Calculated properties

r2SCAN meta-GGA run on SrCa2Pt9 (R-3m) finished: conventional cell volume (hexagonal axes) = 670.3 Å³, number of atoms in the cell = 36, volume per atom = 18.62 Å³
DFT-LDA run on Ge2SSe (P21/m, No. 11) finished: conventional cell volume = 160.9 Å³, number of atoms in the cell = 8
r2SCAN meta-GGA run on Ti3Nb2MoB4 (P2/m) finished: conventional cell volume (Z = 1) = 119.3 Å³
r2SCAN+rVV10 run on ullmannite-type IrBiSe finished: conventional cell volume (12 atoms) = 252.7 Å³
r2SCAN meta-GGA run on Co4FeRu3 intermetallic (Im-3m, No. 229) finished: conventional cell volume (16 atoms) = 204.0 Å³
HSE06 hybrid DFT run on Cd4Te3Se (Cm, No. 8) finished: conventional cell volume = 539.2 Å³, number of formula units Z = 2, volume per atom = 33.70 Å³
r2SCAN meta-GGA run on MgPb2SeTe2 (I4mm, No. 107) finished: conventional cell volume (Z = 2) = 365.2 Å³, volume per atom = 30.44 Å³
HSE06 hybrid DFT run on CuBGeS4 (I-4, No. 82) finished: conventional cell volume = 252.7 Å³, number of atoms in the cell = 14
r2SCAN+rVV10 run on Zr8Si7Te9 (P-4m2, No. 115) finished: conventional cell volume (24 atoms) = 552.7 Å³
r2SCAN meta-GGA run on NiLaPO (P4/nmm, No. 129) finished: conventional cell volume = 132.6 Å³, number of formula units Z = 2
DFT (PBEsol) run on Ta7Co intermetallic (Pm-3, No. 200) finished: conventional cell volume (8 atoms) = 135.8 Å³, volume per atom = 16.98 Å³
r2SCAN meta-GGA run on Mg2Cd3HgTe6 (magnesium cadmium mercury telluride) (C2, No. 5) finished: conventional cell volume (Z = 2) = 834.6 Å³
r2SCAN meta-GGA run on Pb4TeSSe2 (I4/mmm, No. 139) finished: conventional cell volume = 484.0 Å³, number of formula units Z = 2
r2SCAN meta-GGA run on Rb2PaF7 (rubidium protactinium fluoride) (C2/c, No. 15) finished: conventional cell volume = 664.8 Å³, number of formula units Z = 4
DFT (PBEsol) run on ZrRh (Pm-3m) finished: conventional cell volume = 34.45 Å³, number of formula units Z = 1
SCAN+rVV10 run on SnSiS2Se2 (C2, No. 5) finished: conventional cell volume = 315.8 Å³, number of formula units Z = 2
SevenNet-l3i5 (machine-learned potential) run on LaLuGa2O6 (lanthanum lutetium gallium oxide) (I-42m, No. 121) finished: conventional cell volume = 230.0 Å³, number of formula units Z = 2
DFT (PBE) run on PtPb intermetallic (P63/mmc, No. 194) finished: conventional cell volume (4 atoms) = 92.48 Å³
r2SCAN meta-GGA run on LuFeC2 (lutetium iron carbide) (Amm2, No. 38) finished: conventional cell volume (Z = 2) = 92.40 Å³, volume per atom = 11.55 Å³
mBEEF run on α-NbO2 (I41/a) finished: conventional cell volume = 1126 Å³, number of formula units Z = 32
r2SCAN meta-GGA run on FePdPt intermetallic (Imm2, No. 44) finished: conventional cell volume = 85.92 Å³, number of atoms in the cell = 6
r2SCAN meta-GGA run on Cr2CsOS2 (Pmma, No. 51) finished: conventional cell volume = 238.1 Å³, number of atoms in the cell = 12, volume per atom = 19.84 Å³
SevenNet-0 (machine-learned potential) run on AlIn6As2P5 (Cm, No. 8) finished: conventional cell volume = 736.1 Å³, number of atoms in the cell = 28, volume per atom = 26.29 Å³
r2SCAN+rVV10 run on Cs5Sb2Br2 (Cmce, No. 64) finished: conventional cell volume (Z = 4) = 1686 Å³
HSE06+D3 run on In2Te3 (indium telluride) (C2/m, No. 12) finished: conventional cell volume = 725.0 Å³, number of formula units Z = 4
r2SCAN meta-GGA run on Co3Rh2PtNi2 intermetallic (Cm, No. 8) finished: conventional cell volume = 197.0 Å³, number of atoms in the cell = 16
rev-vdW-DF2 run on ZrS2 (zirconium sulfide) (R-3m, No. 166) finished: conventional cell volume (hexagonal axes, Z = 3) = 207.9 Å³, volume per atom = 23.09 Å³
r2SCAN meta-GGA run on InPbBi intermetallic (Cm, No. 8) finished: conventional cell volume = 372.0 Å³, number of formula units Z = 4
HSEsol run on rocksalt BaSe (Fm-3m, No. 225) finished: conventional cell volume = 282.8 Å³, number of atoms in the cell = 8
r2SCAN+rVV10 run on HfO(C2O4) (Pnna) finished: conventional cell volume = 377.3 Å³, number of formula units Z = 4
r2SCAN meta-GGA run on Mn2Pt2Ni7 (C2/m) finished: conventional cell volume = 267.2 Å³, number of atoms in the cell = 22
r2SCAN meta-GGA run on Os2SnSi3 (osmium tin silicide) (C2221, No. 20) finished: conventional cell volume = 757.9 Å³, number of formula units Z = 8